DFT results

BaPd4Ge4 (I422), compare: mixture; RPBE; RPBE equilibrium volume 21.16 Å³/atom; energy of formation E_f at the RPBE level -0.531 eV/atom
NaW2O6 (P4/mmm), compare: elements; RPBE; RPBE equilibrium volume 13.03 Å³/atom; energy of formation E_f at the RPBE level -2.022 eV/atom
Na4BaO3 (R-3), compare: mixture; RPBE; RPBE equilibrium volume 17.42 Å³/atom; energy of formation E_f at the RPBE level -1.362 eV/atom
cubic calcium hexafluorozirconate (Fm-3m), compare: mixture; RPBE; RPBE equilibrium volume 20.68 Å³/atom; energy of formation E_f at the RPBE level -3.787 eV/atom